{"formula": "monoclinic ordered TiRhSb₀.₅As₀.₅", "sg": "No. 6", "case": "nitrogen on the arsenic site (NAs), Wyckoff position 1a at (0.25, 0, 0.24), chemical potentials most favourable to the defect", "xc": "r2SCAN with HSE06 band edges", "formation energy with Fermi level at valence band top (charge -4) [eV]": 9.02}
{"formula": "orthorhombic La₃Mg₄Pd₄", "sg": "No. 71", "xc": "r²SCAN", "unscreened plasma energy of free electrons [eV]": 3.26, "least unscreened plasma energy over polarisations [eV]": 2.85, "lowest plasmon [eV]": 10.40, "plasmonic quality −ε1/ε2 at 633 nm": 0.56, "sunlight absorbed by an opaque piece [%]": 37, "daylight through a 10 nm film [%]": 35}
{"formula": "Ir2Be", "sg": "P-3m1", "xc": "r2SCAN+rVV10", "formation energy [eV/atom]": -0.14}
{"formula": "tetragonal WPd₂Ag", "sg": "No. 123", "xc": "r²SCAN", "shear modulus [GPa]": 72.0, "Young's modulus [GPa]": 191, "Poisson ratio": 0.33, "density [g/cm³]": 13.5, "hydrostatic bulk modulus [GPa]": 182, "universal anisotropy index": 0.92}
{"formula": "triclinic C₁₄H₁₂N₄", "sg": "No. 2", "xc": "r2SCAN+rVV10", "energy above hull [meV/atom]": 212, "cohesive energy [eV/atom]": 5.15, "density [g/cm³]": 1.38}
{"formula": "monoclinic Pb₂TcBr₈", "sg": "No. 12", "xc": "HSE06", "calculated least direct gap [eV]": 2.24}
{"formula": "orthorhombic Al₈P₅Bi₃", "sg": "No. 38", "xc": "r²SCAN", "formation energy [eV/atom]": -0.37}
{"formula": "cubic Bi₂Si₂O₇", "sg": "No. 227", "xc": "r2SCANh", "calculated smallest direct gap [eV]": 4.559}
{"formula": "cubic TiRuAl₂", "sg": "No. 216", "case": "+0.75% (111) biaxial strain", "xc": "PBEsol", "hole mass (harmonic mean over directions) [m_e]": 0.607, "energy relative to the unstrained cell [meV/atom]": 1.793, "mean in-plane stress, positive in tension [GPa]": 2.696}
{"formula": "GaAl4As4Sb", "sg": "Imm2", "case": "-0.75% biaxial strain in the (001) plane", "xc": "PBEsol", "mean electron effective mass [m_e]": 0.13}
{"formula": "hexagonal NdPt₅", "sg": "No. 191", "case": "(101̄1) surface plane, outermost layer half a layer of Pt, subsurface Pt and Pt", "xc": "r²SCAN", "work function [eV]": 5.09}
{"formula": "trigonal OsTc₂O₈", "sg": "No. 164", "xc": "r2SCAN+rVV10", "electron density of states mass [m_e]": 5.8, "effective density of conduction states at 300 K [per cm³]": 3.5e+20, "distance to the next conduction band [eV]": 0.14, "hole mass [m_e]": 0.57, "hole density of states mass [m_e]": 1.8, "effective density of valence states at 300 K [per cm³]": 5.8e+19}
{"formula": "Am(BH4)2", "sg": "Fdd2", "xc": "r²SCAN", "electrons per atom (filled shells, H 1s)": 0.9, "band centre from the valence band top (filled shells, H 1s) [eV]": -6.55}
{"formula": "tetragonal La₂Ni₃RhSi₄", "sg": "No. 115", "xc": "r²SCAN", "mean Bader basin volume (La) [Å³]": 19.6, "mean Bader basin volume (Ni) [Å³]": 14.6, "mean Bader basin volume (Rh) [Å³]": 19.5, "mean Bader basin volume (Si) [Å³]": 15.3}
{"formula": "Li2SrRu2O7", "sg": "I4/mmm", "xc": "r²SCAN", "mean spins with what they induce (Ru) [μB]": 2.54}
{"formula": "49.3Al₂O₃-50.7SiO₂ glass (mol%)", "xc": "r2SCAN+rVV10", "remark": "a learned potential made the glass", "density [g/cm³]": 2.89}
{"formula": "hexagonal Rb₂Si₄O₉", "sg": "No. 176", "case": "temperature: 300 K", "xc": "r²SCAN", "lattice thermal conductivity [W/(m K)]": 5.3, "isotopically pure lattice thermal conductivity [W/(m K)]": 5.3, "lattice thermal conductivity in 100 nm grains [W/(m K)]": 4.0, "lattice thermal diffusivity [mm²/s]": 2.4, "isochoric heat capacity [MJ/(m³ K)]": 2.16, "heat capacity weighted anharmonic linewidth percent of frequency": 1.4}
{"formula": "orthorhombic Sr₂VO₄", "xc": "r2SCAN+U", "elastic constant (C11) [GPa]": 135, "elastic constant (C12) [GPa]": 28.3, "elastic constant (C13) [GPa]": 51.6, "elastic constant (C22) [GPa]": 121, "elastic constant (C23) [GPa]": 64.4, "elastic constant (C33) [GPa]": 168}
{"formula": "LuBiO4", "sg": "C2/c", "case": "(021) surface, ending in half a plane of O over half a plane of O and O", "xc": "r²SCAN", "outer atoms move out from slab middle (O) [Å]": -1.00}
{"formula": "La3Ge", "sg": "Pnma", "xc": "r²SCAN", "magnetisation [T]": 0.089, "spin polarisation at Fermi level [%]": 20}
{"formula": "monoclinic PtSc₄Se₂S", "sg": "No. 10", "xc": "r²SCAN", "unscreened plasma energy of free electrons [eV]": 2.90, "least unscreened plasma energy over polarisations [eV]": 2.68, "lowest plasmon [eV]": 16.58, "sunlight absorbed by an opaque piece [%]": 57, "daylight through a 10 nm film [%]": 46, "width of hyperbolic range [eV]": 0.00}
{"formula": "MgMnBr4", "sg": "P2/m", "xc": "r2SCAN+U+rVV10", "mean electron effective mass [m_e]": 2.00}
{"formula": "TaRuCoPt", "sg": "Pmmm", "xc": "r²SCAN", "formation energy [eV/atom]": -0.41}
{"formula": "Sr6Ag5In", "sg": "Immm", "xc": "r²SCAN", "unscreened plasma energy of free electrons [eV]": 3.92, "least unscreened plasma energy over polarisations [eV]": 3.42, "lowest plasmon [eV]": 6.99, "plasmonic quality −ε1/ε2 at 633 nm": 0.28, "sunlight absorbed by an opaque piece [%]": 37, "daylight through a 10 nm film [%]": 47}
{"formula": "monoclinic WSiO₅", "sg": "No. 15", "case": "electrons as charge carriers", "xc": "r2SCAN + spin-orbit coupling", "highest power factor over relaxation time (300 K) [×10¹⁰ W/(m K² s)]": 16, "highest power factor over relaxation time (600 K) [×10¹⁰ W/(m K² s)]": 35, "highest power factor over relaxation time (900 K) [×10¹⁰ W/(m K² s)]": 52}
{"formula": "tetragonal Cu₂GaBSe₄", "sg": "No. 82", "xc": "r²SCAN", "formation energy [eV/atom]": -0.37}
{"formula": "ZrAl3-type Pd₃In", "case": "temperature: 600 K", "xc": "r²SCAN", "remark": "metallic, and in good metals electrons carry most of the heat; by r2SCAN, their part is 85 W/(m K) at 300 K; the lattice part leaves out scattering by electrons, so may be too high", "lattice thermal conductivity [W/(m K)]": 2.7, "isotopically pure lattice thermal conductivity [W/(m K)]": 2.7, "lattice thermal conductivity in 100 nm grains [W/(m K)]": 2.4, "lattice thermal diffusivity [mm²/s]": 1.0, "isochoric heat capacity [MJ/(m³ K)]": 2.57, "heat capacity weighted anharmonic linewidth percent of frequency": 5.2}
{"formula": "P4₂/mnm Ti₂N(110) on I4/mmm TiAl₃(112)", "xc": "r2SCAN+rVV10", "work of separation [J/m²]": 3.09, "shortest distance across [Å]": 2.57, "contact potential [eV]": -0.73}
{"formula": "Pnma MoO₃(100) on Fm3̄m PbS(100)", "xc": "r2SCAN+rVV10", "work of separation [J/m²]": 0.46, "shortest distance across [Å]": 2.62, "interface dipole [eV]": 2.41}
{"formula": "Fd3̄m Si(111) on Cmcm BaPdS₂(010)", "xc": "r2SCAN+rVV10", "shortest distance across [Å]": 2.22}
{"formula": "orthorhombic Ca₂Pt₂Zn", "sg": "No. 71", "xc": "r²SCAN", "lattice constant a [Å]": 4.219, "lattice constant b [Å]": 5.688, "lattice constant c [Å]": 8.689, "density [g/cm³]": 8.531, "mean distance to the nearest neighbour [Å]": 2.749, "mean distance from Zn to its 4 nearest neighbours [Å]": 2.573}
{"formula": "rhombohedral Sr₆YFe(BO₃)₆", "sg": "No. 148", "case": "neutral missing iron atom (VFe), Fe-rich", "xc": "r2SCAN+U", "change of net moment [μB]": -8}